HfCu3Si2 in C2/m | r²SCAN | 5d orbital population per Hf atom (occupied states) 3.3 | Hf 5d-band center vs. EF (occupied states) -2.90 eV | 3d orbital population per Cu atom (occupied states) 9.7 | Cu 3d-band center vs. EF (occupied states) -3.94 eV | 3p orbital population per Si atom (occupied states) 3.3 | Si 3p-band center vs. EF (occupied states) -4.22 eV
La3Pt13B2 in P6/mmm | r²SCAN | 2p orbital population per B atom (occupied states) 2.5 | B 2p-band center vs. EF (occupied states) -5.24 eV
La3ScZn4 in P4/mmm, #123 | r²SCAN | 3d orbital population per Zn atom (occupied states) 9.9 | Zn 3d-band center vs. EF (occupied states) -7.20 eV
HI3Li in P-1, #2 | r2SCAN+rVV10 | 1s orbital population per H atom (occupied states) 0.7 | H 1s-band center vs. VBM (occupied states) -4.88 eV | 5p orbital population per I atom (occupied states) 5.3 | I 5p-band center vs. VBM (occupied states) -1.53 eV